| formula | symmetry | theory | unit-cell volume [Å³] | number of formula units Z |
|---|---|---|---|---|
| Mg3CdS4 | Pmm2 | DFT-r2SCAN | 186.5 | 1 |